Simulation summary

- ZrTi2In (P4/mmm): DFT-r2SCAN permittivity at 633 nm (ε1) 1.5, permittivity at 633 nm (ε2) 22